DFT results

crystal, symmetry, system, functional, remark, result
Rh2PdSb, I4/mmm, -, DFT (r2SCAN), -, ΔEf -0.28 eV atom⁻¹
MnTe8S6O29(SO3), P1, -, DFT (r2SCAN), -, ΔEf -1.09 eV atom⁻¹
LaMg3Zn3, P6_3/m, -, DFT (r2SCAN), -, dNN(Mg–Zn) 2.74 angstrom; dNN(La–Zn) 3.08 angstrom
La6GeAs3S2, C2/m, -, r2SCAN+rVV10, "metallic, and in good metals electrons carry most of the heat", bulk/shear modulus ratio 1.69; longitudinal sound velocity 4.72 km/s; S-wave velocity VS 2.71 km/s; average sound speed v_avg 3.01 km/s; θD 294 K; glass limit of κ_lat 0.61 W/(m K)
Sc6MnNi, P2_1/m, -, DFT (r2SCAN), -, volumetric mass density 3.77 g/cm³; decomposition energy (negative if stable) 47 meV per atom; atomisation energy per atom 4.11 eV atom⁻¹; total density of states (TDOS) at EF 0.72 per eV per atom
Mg2AuIn, P4/mmm, -, DFT (r2SCAN), -, dNN(Mg–Au) 2.81 angstrom; dNN(Mg–In) 3.16 angstrom
Zr48Si15As, P1, -, DFT (r2SCAN), -, bulk modulus B0 117 GPa
V2Te2O9, P2_1/c, Te interstitial, r2SCAN with HSE06 band edges, -, "E_ZPL (hole capture, initial charge +3) 1.88 eV; Franck-Condon shift dFC for capture of a hole by a center of charge +3 0.57 eV; mean phonon energy ħω for hole capture at q = +3 76 meV; lower bound on the HR factor for hole capture at charge +3 7.5; vertical emission energy for radiative hole capture by the +3 state 1.30 eV"
kyanite-type Al2GeO5, P-1, "interstitial Al, in the growth that favours it most", r2SCAN with HSE06 band edges, further charges may be stable, defect formation energy at the valence band maximum (q = +3) -5.20 eV; defect formation energy at the valence band maximum (q = +2) -2.52 eV; defect formation energy at the valence band maximum (q = +1) 1.21 eV; defect formation energy at the valence band maximum (q = 0) 7.17 eV
ScRuPdIn, F-43m, -, DFT (r2SCAN), -, dNN(Ru–In) 2.79 angstrom; dNN(Sc–Pd) 2.79 angstrom; dNN(Sc–Ru) 2.79 angstrom
zinc-blende GaSb, F-43m, defect pair of Te substituting for Sb and Be substituting for Ga, DFT (r2SCAN), -, lowest energy found at a separation of 5.09 Å relative to the nearest-neighbor pair (charge state 0) 0.15 eV
Cu2HgSiS4, Pmn2_1, "Li substituting for Hg, growth conditions most conducive to defect formation", r2SCAN with HSE06 band edges, -, formation energy with the Fermi level at midgap 0.01 eV